Computed values

At the PET-OMat-S (machine-learned potential) level, Y2OsNiGe4 (Pm) shows a volume of the conventional unit cell of 152.1 Å³ and a number of atoms in the cell of 8.

At the DFT (r2SCAN) level, Y₆Th₉P₁₆ (R-3m, #166) shows a volume of the conventional unit cell (hexagonal axes) of 2348 Å³ and a number of formula units Z of 3.

According to DFT (PBEsol), MgCd₂HgTe₄ (I-4, #82) has a volume of the conventional unit cell of 545.5 Å³, a number of formula units Z of 2 and a volume per atom of 34.10 Å³.

According to r²SCAN+rVV10, As₂P (C2/m, #12) has a volume of the conventional unit cell (12 atoms) of 308.2 Å³ and a volume per atom of 25.68 Å³.

At the DFT (r2SCAN) level, Ga3AlAsP3 (Pmm2) shows a volume of the conventional unit cell (8 atoms) of 167.3 Å³ and a volume per atom of 20.91 Å³.

According to PBE+U, Tl₁₄Fe₂O₉ (P3, #143) has a volume of the conventional unit cell (25 atoms) of 590.5 Å³.

According to hybrid DFT (HSE06), MoIr2 (Cmcm) has a volume of the conventional unit cell (12 atoms) of 171.2 Å³.

At the PET-MAD-S 1.6 (machine-learned potential) level, Cu2SiS3 (Imm2) shows a volume of the conventional unit cell of 209.4 Å³ and a number of formula units Z of 2.